Calculated properties

- Ba1 H1 Li2 Sb1 [No. 63]: DFT-r2SCAN field gradient Vzz (H) 0.27 ×10²¹ V/m², field gradient's asymmetry (H) 0.09, quadrupole coupling size (H) 0.019 MHz, highest NQR line (H) 0.015 MHz
- Mg1 O3 Rb1 Sc1 [No. 63]: DFT-r2SCAN field gradient Vzz (Rb) 12.2 ×10²¹ V/m², field gradient's asymmetry (Rb) 0.01, quadrupole coupling size (Rb) 39.4 MHz, highest NQR line (Rb) 19.7 MHz, field gradient Vzz (Mg) -0.23 ×10²¹ V/m², field gradient's asymmetry (Mg) 0.39
- Ba2AuZn4Ge3 [P-4m2]: DFT-r2SCAN field gradient Vzz (Ba) -2.53 ×10²¹ V/m², field gradient's asymmetry (Ba) 0.95, quadrupole coupling size (Ba) 14.5 MHz, highest NQR line (Ba) 8.24 MHz
- Cu6 Si1 Zn2 [No. 12]: DFT-r2SCAN field gradient Vzz (Zn) -1.11 ×10²¹ V/m², field gradient's asymmetry (Zn) 0.68, quadrupole coupling size (Zn) 3.27 MHz, highest NQR line (Zn) 0.910 MHz, field gradient Vzz (Si) 0.53 ×10²¹ V/m², field gradient's asymmetry (Si) 0.19
- Cu2CoSnS4 [I-42m]: DFT-r2SCAN field gradient Vzz (Cu) -1.05 ×10²¹ V/m², field gradient's asymmetry (Cu) 0.10, quadrupole coupling size (Cu) 5.58 MHz, highest NQR line (Cu) 2.79 MHz, field gradient Vzz (Co) 1.59 ×10²¹ V/m², field gradient's asymmetry (Co) 0.04
- Cs2 Li1 Se4 Ta1 [No. 70]: r2SCAN+rVV10 field gradient Vzz (Cs) 2.66 ×10²¹ V/m², field gradient's asymmetry (Cs) 0.04, quadrupole coupling size (Cs) 0.220 MHz, highest NQR line (Cs) 0.047 MHz, field gradient Vzz (Li) -0.047 ×10²¹ V/m², field gradient's asymmetry (Li) 0.35
- Au1 Ca1 Pt4 [No. 216]: DFT-r2SCAN field gradient Vzz (Ca) 0.00 ×10²¹ V/m²
- Ba1 In1 Rb2 Sb2 [No. 26]: r2SCAN+rVV10 field gradient Vzz (Ba) 11.6 ×10²¹ V/m², field gradient's asymmetry (Ba) 0.15, quadrupole coupling size (Ba) 66.1 MHz, highest NQR line (Ba) 33.2 MHz, field gradient Vzz (In) 4.90 ×10²¹ V/m², field gradient's asymmetry (In) 0.77
- Cd1 F5 Hg1 [No. 15]: DFT-r2SCAN field gradient Vzz (Cd) -6.16 ×10²¹ V/m², field gradient's asymmetry (Cd) 0.94
- Gd2 Mg1 O2 Se2 [No. 137]: DFT-r2SCAN field gradient Vzz (Gd) 13.8 ×10²¹ V/m², field gradient's asymmetry (Gd) 0.04, quadrupole coupling size (Gd) 425 MHz, highest NQR line (Gd) 212 MHz, field gradient Vzz (Mg) -0.65 ×10²¹ V/m², field gradient's asymmetry (Mg) 0.00
- orthorhombic KMnF$_3$ [No. 62]: r2SCAN+U field gradient Vzz (K) -0.79 ×10²¹ V/m², field gradient's asymmetry (K) 0.94, quadrupole coupling size (K) 1.15 MHz, highest NQR line (K) 0.654 MHz, field gradient Vzz (Mn) 0.172 ×10²¹ V/m², field gradient's asymmetry (Mn) 0.80
- Ag2 Ba1 O4 Sr1 [No. 139]: DFT-r2SCAN field gradient Vzz (Ag) 11.3 ×10²¹ V/m², field gradient's asymmetry (Ag) 0.00, field gradient Vzz (Ba) -5.28 ×10²¹ V/m², field gradient's asymmetry (Ba) 0.00, quadrupole coupling size (Ba) 30.1 MHz, highest NQR line (Ba) 15.1 MHz
- Mg3 Mo2 O11 Se1 [No. 2]: DFT-r2SCAN field gradient Vzz (Se) -36.3 ×10²¹ V/m², field gradient's asymmetry (Se) 0.24
- Ag2 In1 O4 Sc1 [No. 164]: DFT-r2SCAN field gradient Vzz (In) 6.19 ×10²¹ V/m², field gradient's asymmetry (In) 0.00, quadrupole coupling size (In) 116 MHz, highest NQR line (In) 19.3 MHz
- Cd2 Se1 Te1 [No. 122]: r2SCAN+rVV10 field gradient Vzz (Cd) -1.24 ×10²¹ V/m², field gradient's asymmetry (Cd) 0.65, field gradient Vzz (Te) -2.81 ×10²¹ V/m², field gradient's asymmetry (Te) 0.00, field gradient Vzz (Se) 1.92 ×10²¹ V/m², field gradient's asymmetry (Se) 0.00
- As1 Ba2 Bi1 Eu2 O1 [No. 107]: r2SCAN+rVV10 field gradient Vzz (O) 2.15 ×10²¹ V/m², field gradient's asymmetry (O) 0.00, quadrupole coupling size (O) 1.33 MHz, highest NQR line (O) 0.400 MHz
- Ba1 Cd2 O9 Si3 [No. 2]: DFT-r2SCAN field gradient Vzz (Ba) 13.2 ×10²¹ V/m², field gradient's asymmetry (Ba) 0.78, quadrupole coupling size (Ba) 75.1 MHz, highest NQR line (Ba) 41.2 MHz
- Br6 Pu1 Tl1 [No. 148]: r2SCAN+rVV10 field gradient Vzz (Tl) -4.86 ×10²¹ V/m², field gradient's asymmetry (Tl) 0.01, field gradient Vzz (Br) 17.4 ×10²¹ V/m², field gradient's asymmetry (Br) 0.36, quadrupole coupling size (Br) 130 MHz, highest NQR line (Br) 66.5 MHz
- SrBi3Fe3TiO12 [R3]: r2SCAN+U field gradient Vzz (Sr) 4.61 ×10²¹ V/m², field gradient's asymmetry (Sr) 0.00, quadrupole coupling size (Sr) 34.0 MHz, highest NQR line (Sr) 5.67 MHz, field gradient Vzz (Ti) 1.96 ×10²¹ V/m², field gradient's asymmetry (Ti) 0.00
- I1 Pb2 Sb1 [No. 166]: r2SCAN+rVV10 field gradient Vzz (I) 8.13 ×10²¹ V/m², field gradient's asymmetry (I) 0.00, quadrupole coupling size (I) 135 MHz, highest NQR line (I) 40.6 MHz
- Co1 Ga5 Rh6 [No. 71]: DFT-r2SCAN field gradient Vzz (Co) -0.95 ×10²¹ V/m², field gradient's asymmetry (Co) 0.45, quadrupole coupling size (Co) 9.60 MHz, highest NQR line (Co) 2.01 MHz
- CaNi2Al3 [Cmcm]: DFT-r2SCAN field gradient Vzz (Ca) -1.69 ×10²¹ V/m², field gradient's asymmetry (Ca) 0.05, quadrupole coupling size (Ca) 1.67 MHz, highest NQR line (Ca) 0.357 MHz, field gradient Vzz (Ni) -2.69 ×10²¹ V/m², field gradient's asymmetry (Ni) 0.65
- Ga1 Ru5 Sc2 Si2 [No. 127]: DFT-r2SCAN field gradient Vzz (Sc) -2.89 ×10²¹ V/m², field gradient's asymmetry (Sc) 0.39, quadrupole coupling size (Sc) 15.4 MHz, highest NQR line (Sc) 3.24 MHz, field gradient Vzz (Ga) 3.64 ×10²¹ V/m², field gradient's asymmetry (Ga) 0.00
- Ba4 Gd1 O12 Tc3 [No. 12]: DFT-r2SCAN field gradient Vzz (Gd) -2.98 ×10²¹ V/m², field gradient's asymmetry (Gd) 0.60, quadrupole coupling size (Gd) 91.6 MHz, highest NQR line (Gd) 48.5 MHz